Within r²SCAN, ScNbRu2 (Fm-3m) is found to have a bulk modulus B0 of 208 GPa. Ti4ZnGeN2 (#187) was studied in r²SCAN, where its bulk modulus B0 equals 165 GPa. Ba3CaTe4 (#13) was studied in r2SCAN+rVV10, where its bulk modulus B0 equals 34 GPa. Within r2SCAN+rVV10, Ga2AlSb3 (#119) is found to have a bulk modulus B0 of 56 GPa. Sc2RhAu (#123) was studied in r²SCAN, where its bulk modulus B0 equals 131 GPa. delafossite CuInO2 was studied in r²SCAN, where its bulk modulus B0 equals 140 GPa. Within r²SCAN, K3Mg20In14 (#221) is found to have a bulk modulus B0 of 41 GPa. BeP2 (#92) was studied in r²SCAN, where its bulk modulus B0 equals 88 GPa.